Computed values

Within HSE, Sc3Y2Al2N7 (R3m) is found to have a cell volume (hexagonal axes) of 475.0 Å³ and a number of atoms in the cell of 42. Sr<sub>2</sub>TiGeO<sub>6</sub> (Fm-3m) was studied in GGA-PBEsol, where its cell volume equals 454.4 Å³ and its number of atoms in the cell equals 40. lithium scandium tetrafluoride (LiScF<sub>4</sub>) (I4<sub>1</sub>/a) was studied in r²SCAN, where its cell volume equals 248.2 Å³ and its number of formula units Z equals 4. Within r²SCAN, YTi<sub>2</sub>Rh<sub>3</sub> (P4/mmm) is found to have a cell volume (6 atoms) of 98.90 Å³. TiTaNb2C3 (R3m) was studied in GGA-PBEsol, where its cell volume (hexagonal axes, Z = 3) equals 249.5 Å³ and its volume per atom equals 11.88 Å³. Within r²SCAN, Zr<sub>4</sub>AgCu (I422) is found to have a cell volume (12 atoms) of 242.2 Å³ and a volume per atom of 20.18 Å³. GaScB2N4 (I-4m2) was studied in r²SCAN, where its cell volume (16 atoms) equals 166.3 Å³. Within r²SCAN, Sr<sub>2</sub>AgO<sub>2</sub>I (R-3m) is found to have a cell volume (hexagonal axes) of 449.2 Å³ and a number of atoms in the cell of 18.